Calculated properties

## rhombohedral Cd3HgS2Se2 in R3m, shear strain of +2.25% between the [0001] and [11-20] directions
DD-r2SCANH results
calculated energy band gap: 1.19 eV

## orthorhombic Ba2MgBi3 in Pnma
r2SCAN+rVV10 results
Ba 5d partial density of states at the Fermi level per eV per Ba atom: 0.20
Bi 6s partial density of states at the Fermi level per eV per Bi atom: 0.017
Bi 6p partial density of states at the Fermi level per eV per Bi atom: 0.48